DFT results

DFT (r2SCAN) gives Cu2Cd5GaS8 (space group P-42m) (remark: the magnetic order is undecided) a net magnetic moment of 0.95 μB per formula unit.
DFT (r2SCAN) gives MgCdZn₂Se₄ (space group I4̄) a total spin moment of 0.00 μB/formula unit.
DFT (r2SCAN) gives NaLi₂BN₂ (space group P4̄2₁m) a net magnetic moment of 0.00 μB per formula unit.
DFT (r2SCAN) predicts that LaReOsSi₂ (space group I4̄m2) has a net moment of 0.00 μB/formula unit.
DFT (r2SCAN) gives Se₅S (space group C2) a total magnetic moment of 0.00 μB/formula unit.
hybrid DFT (HSE06) gives YMnCuSb₂ (space group I4̄m2) (remark: not the ground state) a magnetic moment per formula unit of 4.20 μB.
AM05 predicts that CoIrPt₄ (space group Cmmm) (remark: another spin order may be lower) has a total spin moment of 3.02 μB/formula unit.
r²SCAN+rVV10 gives SrLaGaO4 (space group I4mm) a net magnetic moment of 0.00 μB/formula unit.